Calculated properties

formula, space group, case, lab value, method, remark, result
tetragonal In2CuPS2, I-4m2, "Cu vacancy, at the defect's most favorable μ limit", -, r²SCAN with HSE06 band edges, -, formation energy in the 0 charge state with the Fermi level at the valence band maximum 1.22 eV; formation energy in the -1 charge state with the Fermi level at the valence band maximum 1.26 eV
trigonal La3Sb2S, P-3m1, -, -, MACE-MPA-0 (machine-learned potential), -, lowest ω_opt(Γ) (< 0 if imaginary) 65.73 1/cm
tetragonal Mn2GeSe4, I-4, -, Mn2GeSe4 (orthorhombic): density 5.062 g/cm³ (X-ray density from lattice parameters), r²SCAN+rVV10, -, modulus of rigidity 18.0 GPa; Young modulus 46.8 GPa; Poisson's ratio σ 0.30; volumetric mass density 4.80 g/cc; bulk modulus 38.5 GPa; elastic anisotropy index Aᵁ 1.1
triclinic Ga4Sr3O9, P-1, p-type carriers, -, HSE06 + spin-orbit coupling, "The holes are so heavy that they may hop rather than move in bands, which the calculation assumes", (S²σ/τ)_max at T = 300 K 2.7 ×10¹⁰ W/(m K² s)